{"compound": "khatyrkite (Al2Cu)", "method": "HSE06+D3", "volume of the conventional unit cell (12 atoms) [Å³]": 167.6}
{"compound": "AuCuGeSe4Zn", "space_group": "I-4", "method": "PBEsol", "volume of the conventional unit cell [Å³]": 363.3, "number of formula units Z": 2}